DFT results

Formula & Symmetry & Case & Method & Remark & Result \\
\hline
FeCs₃Br₅ & No. 140 & - & r²SCAN+U+rVV10 & - & average Bader volume per Cs atom 38.6 Å3; average Bader volume per Fe atom 14.4 Å3; average Bader volume per Br atom 42.6 Å3 \\
CdMg₃Te₄ & No. 215 & - & r²SCAN+rVV10 & - & crystal density 4.29 g/cm3; energy above the convex hull of competing phases 2 meV per atom; atomization energy per atom 3.00 eV atom⁻¹ \\
a-Al₀.₆₈Hf₀.₂₇La₀.₀₅O₁.₆₃₅ & - & - & r²SCAN+rVV10 & a learned potential made the glass & Cahill-Pohl minimum thermal conductivity at 300 K 1.1 W m⁻¹ K⁻¹; high-temperature amorphous limit of thermal conductivity (Cahill–Pohl) 1.3 W m⁻¹ K⁻¹; longitudinal acoustic velocity 5.99 km s⁻¹; S-wave velocity 3.15 km s⁻¹ \\
K2Ag2SiS4 & Fddd & - & r²SCAN with spin–orbit coupling & - & spin splitting ΔEVB 0.00 meV; valence-band spin-splitting constant 0.00 eV Å; conduction-band spin splitting Δc 0.00 meV; linear spin-splitting coefficient of the conduction band 0.00 eV Å \\
BeTl₂F₄ & No. 62 & free holes & r²SCAN with spin–orbit coupling & The holes are so heavy that they may hop rather than move in bands, which the calculation assumes & thermopower at 300 K for a doping level of 1e+18 cm⁻³ 796 μV/K; thermopower at 300 K for a doping level of 1e+19 cm⁻³ 597 μV/K; thermopower at 300 K for a doping level of 1e+20 cm⁻³ 399 μV/K; thermopower at 300 K for a doping level of 1e+21 cm⁻³ 200 μV/K \\
Au₂Mg₂Sc & No. 59 & - & r2SCAN & - & resistivity–mean free path product along the worst axis 19.1 ×10⁻¹⁶ Ω m² \\
Sn₈In₆S₁₉ & No. 1 & - & r2SCAN & - & cell volume per atom 23.1 A^3/atom \\
VTaO₄ & No. 18 & (101) slab & r²SCAN+rVV10 & - & γ_surf 1.43 J/m2 \\
Mg₈Ca₃Sr & No. 160 & (011̄2) slab, top layer SrCa, then 2 Mg and, on the other side, top layer 6 Mg, then 2 Ca & r2SCAN & - & average surface energy 0.73 J/m2; average tensile surface stress (τ11 + τ22)/2 0.3 N/m \\
Sc₂Ca₂Si₂O & No. 139 & - & r2SCAN & - & Ca root mean square displacement (1D RMSD) at 298 K 0.093 Å; Sc root mean square displacement (1D RMSD) at 298 K 0.080 Å; Si root mean square displacement (1D RMSD) at 298 K 0.080 Å; O root mean square displacement (1D RMSD) at 298 K 0.082 Å \\
Pt₆CrTi & No. 123 & - & r²SCAN with spin–orbit coupling & - & chromium orbital moment m_orb for S ∥ c 0.057 μ_B \\
YNaO₂ & No. 15 & 600 K & r2SCAN & - & lattice contribution to the thermal conductivity parallel to a 2.7 W m⁻¹ K⁻¹; κ_lat (b axis) 2.7 W m⁻¹ K⁻¹; c-axis lattice thermal conductivity 3.1 W m⁻¹ K⁻¹ \\
TiFe₂O₅ & No. 9 & - & r²SCAN+U & - & max. AM spin splitting 0.25 eV; average altermagnetic spin splitting 0.070 eV; E(lowest non-altermagnetic order) − E(lowest altermagnetic order) 8.0 meV per magnetic atom \\
RbSe₃S & No. 2 & - & HSE06 & - & computed minimum vertical gap between the valence and conduction bands 0.86 eV; computed energy gap including spin-orbit interaction 0.48 eV \\
Ni₄RbAs₃ & No. 123 & - & r2SCAN & - & average Bader volume per Rb atom 25.8 Å3; average Bader volume per Ni atom 12.7 Å3; average Bader volume per As atom 22.7 Å3 \\
Be₂TeSe & No. 115 & (112) slab & r2SCAN & - & surface ionization potential (IP) 5.75 eV \\
AlB₂N₂P & No. 119 & - & r2SCAN & - & unit cell dimension a 2.980 Å; cell parameter along the c axis 12.63 Å; crystal density 3.184 g/cm3; average nearest-neighbor distance ⟨dNN⟩ 1.774 Å \\
K₂Cu(C₂O₄)₂·4H₂O & No. 14 & - & HSE06 & - & computed band gap 4.25 eV \\
BiO₂ & No. 216 & - & r2SCAN & - & modulus of rigidity (G) 56 GPa; E 143 GPa \\
ZnIr₂B₂ & No. 139 & - & r2SCAN & - & ħω_p 2.9 eV; ⟨v_F²⟩^(1/2) 0.54 ×10⁶ m/s; Allen–Dynes logarithmically averaged phonon energy 19 meV; root-mean-square phonon energy ħω_2 weighted by electron–phonon coupling 39 meV; EPC constant λ × second moment of the phonon energy ⟨ω²⟩ 170 meV²; phonon energy at which the cumulative electron-phonon coupling λ(ω) reaches half its total 16 meV \\
SrNi4Cu8 & I4/mmm & - & r2SCAN & - & cell volume per atom 12.9 A^3/atom \\
Fe₇Mn & No. 225 & in the MnNi₇ lattice & r2SCAN & - & lowest optical-branch frequency at the BZ center (negative for an imaginary mode) 132.8 cm^-1 \\
CoFeScSi₂ & No. 119 & - & r2SCAN & - & spectral reflectance R(λ) at 450 nm 41 %; spectral reflectance R(λ) at 550 nm 41 %; spectral reflectance R(λ) at 633 nm 45 %; spectral reflectance R(λ) at 650 nm 47 % \\
Al₂Rh₄MgSc & No. 123 & - & r2SCAN & - & electron–phonon coupling constant λ 0.08; relative contribution of the three lowest phonon branches to λ 28 %; SC transition temperature (Tc) 0.00 K; Tc^aniso 0.00 K; phonon-enhanced Sommerfeld coefficient 4.3 mJ/(K² mol of formula units); spin-summed Fermi-level DOS 0.21 per eV per atom \\
CuRhRaH₆ & No. 176 & - & r²SCAN+rVV10 & - & total magnetic moment per atom 0.00 μ_B/atom \\
Pt₇TiSi₂ & No. 139 & - & r2SCAN & - & average interband contribution to Im(ε) in the 800–2500 nm range 29 \\
Bi₈InSr₄ & No. 25 & - & r²SCAN+rVV10 & - & occupation n_5s per In atom 1.4; mean energy of the filled indium 5s states measured from the Fermi level -5.36 eV; occupation n_5p per In atom 2.1; occupation n_6s per Bi atom 1.9; mean energy of the filled bismuth 6s states measured from the Fermi level -10.88 eV; occupation n_6p per Bi atom 3.7 \\
Zn₃Rh₄Si & No. 166 & - & r2SCAN & - & modulus of rigidity (G) 92.7 GPa; E 243 GPa; transverse contraction ratio 0.31; crystal density 10.1 g/cm3; modulus of hydrostatic compression 213 GPa; universal anisotropy factor AU 0.13 \\
Ba3Al2P4 & Pnma & (011) surface, ending in Ba over AlP, from the bulk band edges & r²SCAN+rVV10 & - & surface ionization potential (IP) 3.76 eV \\
La8Ir3Te4Se & R-3m & - & r²SCAN+rVV10 & - & principal component of the electric field gradient at the selenium site 0.67 ×10²¹ V/m²; η of the EFG at Se 0.00 \\
TiAl2 & P63/mmc & - & HSE06 & - & computed band gap 0.00 eV \\
baddeleyite-type TiO2 & P21/c & - & r²SCAN with HSE06 band edges & - & p-type doping limit above the VBM 1.19 eV; n-type Fermi-level limit below the conduction band edge -0.10 eV \\